Simulation summary

We ran DFT (r2SCAN) on In2Ga2AlSb5 in I-4m2 (remark: without LO-TO splitting) and found that its maximum zone-center phonon frequency (no LO-TO splitting) is 320 1/cm. When C26H34N4O6S2 in No. 2 is calculated with r2SCAN+rVV10, the per-atom electron population of the occupied C(2p) states is 2.7, the centre of gravity of the occupied C 2p states with respect to the top of the valence band is -5.49 eV, the per-atom electron population of the occupied H(1s) states is 0.7, the centre of gravity of the occupied H 1s states with respect to the top of the valence band is -5.98 eV, the per-atom electron population of the occupied O(2p) states is 4.5 and the centre of gravity of the occupied O 2p states with respect to the top of the valence band is -4.89 eV. When SrZn3Al in No. 107 is calculated with DFT (r2SCAN), the principal component of the electric field gradient at the strontium site is 1.73 ×10²¹ V/m², the EFG asymmetry parameter η at the Sr site is 0.00, the absolute value of the nuclear quadrupole coupling constant of strontium is 12.8 MHz, the highest pure quadrupole resonance frequency of strontium is 2.13 MHz, the principal component of the electric field gradient at the aluminum site is 0.67 ×10²¹ V/m² and the EFG asymmetry parameter η at the Al site is 0.00. When LaSbS3 in Pnma is calculated with r2SCAN+rVV10, the density ρ is 4.70 g/cc, the energy above the convex hull of competing phases is 51 meV per atom and the cohesive energy E_c is 4.61 eV/atom. We ran DFT (r2SCAN) on YZn11Si in C2/m and found that its mean atomic volume is 15.2 Å³/atom. When Ag3RuF8 in No. 21 is calculated with hybrid DFT (HSE06), the computed band-gap energy is 0.17 eV. We ran DFT (r2SCAN) on KCu3O2(AsO4)2 in No. 12 and found that its 46 component of the elastic stiffness tensor in Voigt notation is 9.6 GPa. When Tl2Ni(SeO4)2·6H2O in P21/c is calculated with hybrid DFT (HSE06), the computed minimum direct band gap is 5.36 eV and the bandgap calculated with spin–orbit coupling (SOC) is 5.17 eV. When 8H-ZnS in No. 186 is calculated with an optimally tuned hybrid (PBE-based), the optimally tuned short-range exact-exchange fraction is 34.2 % and the Wannier function spread (tuning orbital) is 2.05 Å². When Ti3Rh4Au in No. 166 is calculated with DFT (r2SCAN), the partial DOS of Ti 3d states at E_F per eV and Ti atom is 0.74, the partial DOS of Rh 4d states at E_F per eV and Rh atom is 0.44 and the partial DOS of Au 5d states at E_F per eV and Au atom is 0.072. We ran a learned potential (on structures that it relaxed and DFT didn't) on Zn2Mn2Nb2O9 in No. 165 (ion: Cu, by: interstitial, directions: 1) and found that its E_m (Cu_i, lowest-barrier path, MLIP) is 0.353 eV. When FeRu2Ir in No. 62 is calculated with DFT (r2SCAN), the principal component of the electric field gradient at the iron site is -0.82 ×10²¹ V/m² and the EFG asymmetry parameter η at the Fe site is 0.72. We ran DFT (r2SCAN) on B2 RhGa in Pm-3m and found that its near-Fermi-level density of states (DOS, window half-width ≈ 0.2 eV) is 0.384 states/eV per atom and its mean magnitude of the group velocity on the Fermi surface is 4.720 10⁵ m/s. When ScBiSe in No. 139 is calculated with hybrid DFT (HSE06), the lowest optical phonon frequency at Γ (imaginary shown as negative) is -32.38 1/cm. We ran r2SCAN+rVV10 on SrAl2As2 in No. 166 (at 300 K) and found that its cutoff frequency for 50% of the phonon heat transport in 100 nm grains is 93 1/cm and its cutoff frequency for 90% of the phonon heat transport in 100 nm grains is 147 1/cm. When Zr2Se in No. 12 is calculated with DFT (r2SCAN), the width of the hyperbolic region is 0.00 eV and the average imaginary part of the interband relative permittivity (800–2500 nm) is 27. We ran DFT (r2SCAN) on Zr6PtPb in No. 200 and found that its electrical resistivity of a square nanowire 8 nm wide at 300 K (r2SCAN) is 98.7 μΩ·cm. When GdPd2O4 in I41/a is calculated with DFT (r2SCAN), the 11 component of the elastic stiffness tensor in Voigt notation is 228 GPa, the 12 component of the elastic stiffness tensor in Voigt notation is 130 GPa, the 13 component of the elastic stiffness tensor in Voigt notation is 127 GPa, the 33 component of the elastic stiffness tensor in Voigt notation is 341 GPa, the 44 component of the elastic stiffness tensor in Voigt notation is 63.8 GPa and the 66 component of the elastic stiffness tensor in Voigt notation is 67.1 GPa. We ran HISS on Ir2CoAl3 in P4/mmm and found that its magnetization M is 0.15 Bohr magnetons per atom. When Cs3Br2F in Cmcm is calculated with r2SCAN+rVV10, the hole eff. mass (c direction) is 0.72 m_e and the a-axis hole effective mass is 22 m_e. When ordered Sn0.5Ge0.5O2 in No. 47 is calculated with rigid-ion Morse (force field), the mean atomic volume is 10.7 Å³/atom. When ScSbO4 in No. 109 is calculated with r2SCAN+SOC, the spin splitting ΔE_VB is 0.00 meV, the conduction band spin-splitting energy is 0.00 meV and the linear spin-splitting coefficient of the conduction band is 0.08 eV Å. When AgInAl4Se8 in No. 5 is calculated with r2SCAN+rVV10 shifted to the HSE06 gap, the RI at 589 nm (along c) is 2.59, the refractive index at 589 nm for light polarized along b is 2.61 and the n (E ∥ a, λ = 589 nm) is 2.63. We ran r2SCAN+SOC on positive charge carriers (holes) in RhAsSe in No. 198 (remark: The undoped crystal's own electrons and holes change the coefficient by 10 μV/K or more up to 10¹⁸ per cm³ at 900 K, and the second set's often at heavier doping and lower temperature too. Those values hang on the gap, and on giving electrons and holes the same relaxation time. r2SCAN usually makes a gap too narrow. HSE06 gives these bands a gap of 1.47 eV) and found that its maximum power factor per unit relaxation time (PF/τ) at 300 K is 31 ×10¹⁰ W/(m K² s), its maximum power factor per unit relaxation time (PF/τ) at 600 K is 68 ×10¹⁰ W/(m K² s) and its maximum power factor per unit relaxation time (PF/τ) at 900 K is 98 ×10¹⁰ W/(m K² s). We ran r2SCAN+rVV10 on Pd2S3 in No. 63 and found that its magnetization M is 0.00 Bohr magnetons per atom. We ran r2SCAN+U on Tl4CaPu3O12 in No. 229 and found that its ΔH_f is -2.19 eV/atom. When Al migration by the interstitial mechanism in HfSiO4 in I41/amd (zircon-type, charge +3) is calculated with hybrid DFT (HSE06), the migration energy (E_m) parallel to [0 0 1] is 0.56 eV. When Sr8Pt2Au3 in No. 65 is calculated with DFT (r2SCAN), the per-atom electron population of the occupied Pt(5d) states is 9.6, the centroid of the occupied Pt 5d PDOS (E_F = 0) is -2.87 eV, the per-atom electron population of the occupied Au(5d) states is 9.9 and the centroid of the occupied Au 5d PDOS (E_F = 0) is -4.79 eV. We ran DFT (LDA) on Mo5W in No. 65 and found that its near-Fermi-level density of states (DOS, window half-width ≈ 0.4 eV) is 0.631 states/eV per atom. We ran DFT (r2SCAN) on ordered Ge0.5Si0.5O2 in No. 152 (at 600 K) and found that its κ_ph is 2.9 W/(m K), its k_L (no isotope scattering) is 2.9 W/(m K), its lattice thermal conductivity at a grain size of 100 nm is 2.3 W/(m K), its thermal diffusivity of the lattice is 1.0 mm²/s, its heat capacity at constant volume (C_v) is 2.73 MJ/(m³ K) and its heat-capacity-weighted anharmonic phonon linewidth as a percentage of frequency is 4.0. We ran DFT (r2SCAN) on Sc4Ir3 in No. 166 and found that its shortest Sc–Ir bond length is 2.74 Å. When the (110) surface of Ca4MgRh in C2/c (ending in Mg over Ca) is calculated with DFT (r2SCAN), the mean tensile surface stress (τ_11 + τ_22)/2 is 0.3 N/m.